| crystal | symmetry | case | method | remark | result |
|---|---|---|---|---|---|
| LiCuO | #142 | - | r2SCAN | - | mean longitudinal optical phonon energy ħω_LO 66 meV; electronic dielectric constant used for the polaron calculation 5.27; ε_static (polaron model input) 8.0 |
| K3Ce2PaS6 | #12 | - | r²SCAN+rVV10 | - | μ_0M_s 0.14 T; spin polarisation at the Fermi level 90 % |
| Ba2LaSbO6 | #148 | point defect K_Ba, in the growth that favours it most | r²SCAN with HSE06 band edges | - | ΔH_f (E_F = E_VBM + E_g/2) -0.90 eV |
| Ra3Sr2CaSe3Te3 | #8 | - | r2SCAN | - | density 5.520 g/cm³; average nearest-neighbor distance ⟨d_NN⟩ 3.246 Å; lattice parameter a 8.206 Å; lattice parameter b 14.21 Å; unit cell dimension c 8.273 Å; angle between the a and c axes of the conventional cell 109.3 deg |
| Pd12AlSn3 | #123 | - | r2SCAN | - | σ_abs/V for a small spherical nanoparticle in water at λ = 400–700 nm 13 μm²/μm³; σ_abs/V for a small spherical nanoparticle in water at λ = 700–1350 nm 2.8 μm²/μm³ |
| MgSb4Te7 | #164 | - | r²SCAN+rVV10 | without LO-TO splitting | highest Γ-point phonon frequency 226 cm⁻¹ |
| substitutional In on the Si site at the C49-TiSi2(021)/Si(110) interface | - | 0.6×10¹⁴ per cm² | r2SCAN | an idealized interface; this method failed its lab check | electron Schottky barrier height shift, doped minus undoped -0.04 eV |
| ordered In0.5Ga0.5O | #166 | - | r²SCAN + SOC | The undoped crystal's own electrons and holes change the coefficient by 10 μV/K or more up to 10¹⁹ per cm³ at 300 K, up to 10²⁰ at 600 K and up to 10²⁰ at 900 K, and the second set's often at heavier doping and lower temperature too. Those values hang on the overlap, and on giving electrons and holes the same relaxation time. r2SCAN can close a real gap. HSE06 gives these bands a gap of 0.05 eV | thermopower of the undoped material at 300 K assuming DOS-proportional scattering 99 μV/K; thermopower of the undoped material at 600 K assuming DOS-proportional scattering 87 μV/K; thermopower of the undoped material at 900 K assuming DOS-proportional scattering 77 μV/K |
| La6RhP2S3 | #12 | - | r²SCAN+rVV10 | - | elastic constant C46 -6.4 GPa |
| Rb5O2F | #63 | - | r²SCAN+rVV10 | - | energy above the hull (EAH) 82 meV atom⁻¹; cohesive energy of the solid 2.83 eV atom⁻¹; density 3.19 g/cm³ |
| La7YSe12 | #5 | - | PET-OMAD-S (machine-learned potential) | - | heat of formation -1.82 eV atom⁻¹ |
| zinc-blende GaAs | #216 | (B_Ga + O_As) complex | r2SCAN | B_Ga–O_As(-3) has rearranged away from the named sites | (3-/-) charge transition level above the VBM 0.87 eV |